## beta-beryllium iodide
DFT-r2SCAN results
cohesive energy E_coh: 2.77 eV per atom
experiment: BeI2 (phase not stated): cohesive energy = 179.9 kcal/mol, or 2.6 eV per atom

## Ni2Co(PO4)2 [P21]
r2SCAN+U results
E_f: -2.01 eV per atom

## AlP (111)B on AlAs (111)A, coincidence cell 3
DFT-HSE06 results
remark: not checked against measurements
VBO (AlP relative to AlAs): -0.68 eV
CBO (AlP relative to AlAs): -0.40 eV

## La3SbTe2 [C2/c]
r2SCAN+rVV10 results
theoretical band gap E_g: 0.00 eV

## Al4AuCu [I422], on the lattice of Mg4AuCu
DFT-HSE06 results
lowest zone-center optical phonon frequency (negative if imaginary): 56.90 1/cm

## Ca2RuZn2 [Immm]
DFT-r2SCAN results
shear modulus of elasticity: 13.3 GPa
Young's modulus: 36.6 GPa
Poisson's ratio ν: 0.38
ρ_calc: 4.81 g/cc
bulk modulus B: 49.6 GPa
universal anisotropic index: 30

## MnAu6Ge [I4/mmm]
DFT-r2SCAN results
L* value: 79
a*: 6
CIE 1976 b* coordinate: 2
CIELAB chroma C*: 6

## GaAl5N4P2 [Cm], neutral Al-on-P antisite (site 2 of 2), 24-atom cell
DFT (LDA) results
largest on-site spin moment: 0.000 Bohr magnetons

## BiAlF6 [R-3], at 8 GPa
DFT-HSE06 results
lowest zone-center optical phonon frequency (negative if imaginary): 110.7 1/cm

## HfCo2SiB [I4mm]
DFT-r2SCAN results
interband part of Im ε(ω) at a photon energy of 0.5 eV: 51
interband part of Im ε(ω) at a photon energy of 0.75 eV: 35
interband part of Im ε(ω) at a photon energy of 1 eV: 25
interband part of Im ε(ω) at a photon energy of 1.25 eV: 25
interband part of Im ε(ω) at a photon energy of 1.5 eV: 26
interband part of Im ε(ω) at a photon energy of 2 eV: 19

## Yb3Pd [Pnma], dilute Mn impurity
DFT-r2SCAN results
remark: it replaces Pd
enthalpy of solution at saturation: 0.43 eV
ΔV: 4.9 Å³ per solute atom
magnetic moment of the solute atom: 3.9 Bohr magnetons

## CaGa4O7 [Pmn21]
r2SCAN + spin-orbit coupling results
valence-band spin splitting: 1 meV
spin-orbit-induced spin splitting in the conduction band: 0.00 meV